First-principles data

Zr2Rh3In2 [R-3m]
functional: r²SCAN
colour CIELAB (L*): 75
colour CIELAB (a*): 0.00
colour CIELAB (b*): 7
colour CIELAB (C*): 7